Calculated properties

DFT (r2SCAN) predicts that Nb7Rh (space group R-3m) has a unit cell volume (hexagonal axes, Z = 6) of 834.2 Å³ and a volume per atom of 17.38 Å³.
DFT (r2SCAN) gives Gd2O2Se (space group P-3m1) a unit cell volume (Z = 1) of 90.20 Å³.
r2SCAN+U gives Rb3U2PuO9 (space group P3m1) a unit cell volume of 245.6 Å³, a number of formula units Z of 1 and a volume per atom of 16.37 Å³.
r2SCAN+U+rVV10 predicts that AgMoCl6 (space group C2) has a unit cell volume of 409.6 Å³ and a number of atoms in the cell of 16.
DFT (r2SCAN) gives Y4PtCu3 (space group Pmm2) a unit cell volume (8 atoms) of 173.9 Å³.
r2SCAN+rVV10 predicts that Nb9Sn4C6 (space group R-3m) has a unit cell volume (hexagonal axes, Z = 3) of 833.9 Å³.
SevenNet-0 (machine-learned potential) predicts that Be5S4Te (space group I-4m2) has a unit cell volume of 316.9 Å³ and a number of formula units Z of 2.
PET-OMAD-S (machine-learned potential) predicts that HfRh2In (space group Fm-3m) has a unit cell volume (Z = 4) of 262.2 Å³.
PET-OMAD-S (machine-learned potential) gives MoWSe6 (space group P4mm) (remark: doubtful: it relaxed to a cell whose proportions differ from the given one's by over 8%) a unit cell volume of 256.7 Å³ and a number of formula units Z of 1.
DFT (r2SCAN) gives Pd8Sn3 (space group C2/m) a unit cell volume of 357.3 Å³, a number of atoms in the cell of 22 and a volume per atom of 16.24 Å³.
vdW-DF-C09 predicts that NbVMo2 (space group Fm-3m) has a unit cell volume of 244.7 Å³ and a number of formula units Z of 4.
MACE-MPA-0+D3(BJ) (machine-learned potential) gives LiNbO3 (space group C2/c) a unit cell volume of 483.2 Å³ and a number of formula units Z of 8.
r2SCAN+rVV10 gives orthorhombic Cu2CdGeS4 a unit cell volume (Z = 2) of 312.5 Å³ and a volume per atom of 19.53 Å³.
PBE+D3(BJ) gives Hf3ZrS6Se2 (space group Pm) a unit cell volume of 268.1 Å³ and a number of atoms in the cell of 12.
DFT (PBEsol) gives PtZnAu2 (space group I4/mmm) a unit cell volume (Z = 4) of 251.6 Å³.
DFT (r2SCAN) predicts that Ca3Mg3Pd2Pt (space group P-62m) has a unit cell volume (9 atoms) of 198.8 Å³.